At the r²SCAN with HSE06 band edges level, a Sc antisite on the Li site in LiScO2 (lithium scandate) [I41/amd] (remark: further charges may be stable) shows a zero phonon line (hole capture at charge +1) of 4.82 eV, a relaxation energy (hole capture at charge +1) of 0.80 eV, a mean phonon energy (hole capture at charge +1) of 71 meV, a lower bound on the Huang Rhys factor (hole capture at charge +1) of 11.2, a classical barrier to nonradiative capture (hole capture at charge +1) of 5.08 eV and an emission peak if radiative (hole capture at charge +1) of 4.03 eV. According to r²SCAN+rVV10 with HSE06 band edges, interstitial Pb in β-PbO [Pbcm] (remark: further charges may be stable) has a zero phonon line (hole capture at charge +1) of 2.06 eV, a relaxation energy (hole capture at charge +1) of 0.52 eV, an emission peak if radiative (hole capture at charge +1) of 1.54 eV and an emission width at 300 K (hole capture at charge +1) of 0.41 eV. According to r²SCAN with HSE06 band edges, Cl at an interstitial site in ferroelectric lithium tantalate [R3c] has a zero phonon line (electron capture at charge 0) of 3.12 eV, a relaxation energy (electron capture at charge 0) of 1.64 eV, a mean phonon energy (electron capture at charge 0) of 53 meV, a lower bound on the Huang Rhys factor (electron capture at charge 0) of 30.8, a classical barrier to nonradiative capture (electron capture at charge 0) of 0.34 eV and an emission peak if radiative (electron capture at charge 0) of 1.48 eV. According to r²SCAN with HSE06 band edges, a La vacancy defect in La3GaO6 [Cmc21] (at (0.19, 0.39, 0.04) on the 8b Wyckoff position) has a zero phonon line (electron capture at charge -1) of 3.46 eV. At the r²SCAN with HSE06 band edges level, a Si vacancy defect in kesterite Ag2ZnSiSe4 (remark: further charges may be stable) shows a zero phonon line (hole capture at charge -1) of 1.21 eV, a relaxation energy (hole capture at charge -1) of 0.52 eV, a mean phonon energy (hole capture at charge -1) of 6 meV, a lower bound on the Huang Rhys factor (hole capture at charge -1) of 81.5, a classical barrier to nonradiative capture (hole capture at charge -1) of 0.23 eV and an emission peak if radiative (hole capture at charge -1) of 0.69 eV. At the r²SCAN with HSE06 band edges level, a Sb-on-Te substitution in Ag6W3O8(TeO3)4 [C2/c] (8f site at (0.23, 0.37, 0.65)) (remark: further charges may be stable) shows a zero phonon line (electron capture at charge 0) of 2.97 eV, a relaxation energy (electron capture at charge 0) of 0.70 eV, a mean phonon energy (electron capture at charge 0) of 58 meV, a classical barrier to nonradiative capture (electron capture at charge 0) of 1.83 eV, an emission peak if radiative (electron capture at charge 0) of 2.27 eV and an emission width at 300 K (electron capture at charge 0) of 0.53 eV. At the r²SCAN+rVV10 with HSE06 band edges level, a Co-on-In substitution in AgCdInSe3 [Cm] shows a zero phonon line (electron capture at charge 0) of 0.55 eV, a relaxation energy (electron capture at charge 0) of 0.12 eV, an emission peak if radiative (electron capture at charge 0) of 0.43 eV and an emission width at 300 K (electron capture at charge 0) of 0.19 eV. According to r²SCAN+rVV10 with HSE06 band edges, a Se antisite on the Sb site in orthorhombic BiSbSe3 has a zero phonon line (hole capture at charge 0) of 0.73 eV, a relaxation energy (hole capture at charge 0) of 0.35 eV, a mean phonon energy (hole capture at charge 0) of 9 meV, a lower bound on the Huang Rhys factor (hole capture at charge 0) of 39.3, a classical barrier to nonradiative capture (hole capture at charge 0) of 0.10 eV and an emission peak if radiative (hole capture at charge 0) of 0.38 eV. At the r²SCAN+rVV10 with HSE06 band edges level, a C-on-O substitution in PdSeO3 (palladium selenite) [C2/m] (Wyckoff 4i, at 0.11 0 0.87 in direct coordinates) shows a zero phonon line (hole capture at charge -1) of 1.30 eV, a relaxation energy (hole capture at charge -1) of 0.10 eV, an emission peak if radiative (hole capture at charge -1) of 1.21 eV and an emission width at 300 K (hole capture at charge -1) of 0.17 eV. According to r²SCAN with HSE06 band edges, Ag at an interstitial site in wurtzite aluminum nitride has a zero phonon line (hole capture at charge 0) of 4.37 eV, a relaxation energy (hole capture at charge 0) of 1.37 eV, a mean phonon energy (hole capture at charge 0) of 61 meV, a classical barrier to nonradiative capture (hole capture at charge 0) of 1.64 eV, an emission peak if radiative (hole capture at charge 0) of 3.00 eV and an emission width at 300 K (hole capture at charge 0) of 0.75 eV. According to r²SCAN+rVV10 with HSE06 band edges, Ni on Mg's site in MgHg3Se4 [P-43m] has a zero phonon line (electron capture at charge +1) of 0.54 eV, a relaxation energy (electron capture at charge +1) of 0.23 eV, a mean phonon energy (electron capture at charge +1) of 18 meV, a lower bound on the Huang Rhys factor (electron capture at charge +1) of 12.9, a classical barrier to nonradiative capture (electron capture at charge +1) of 0.11 eV and an emission peak if radiative (electron capture at charge +1) of 0.31 eV. At the r²SCAN with HSE06 band edges level, O vacancy in ScNbO4 [Pnc2] (site 4c at 0.19 0.21 0.29) (remark: further charges may be stable) shows a zero phonon line (hole capture at charge +1) of 3.45 eV, a relaxation energy (hole capture at charge +1) of 0.99 eV, a mean phonon energy (hole capture at charge +1) of 66 meV, a lower bound on the Huang Rhys factor (hole capture at charge +1) of 15.0, a classical barrier to nonradiative capture (hole capture at charge +1) of 1.52 eV and an emission peak if radiative (hole capture at charge +1) of 2.46 eV.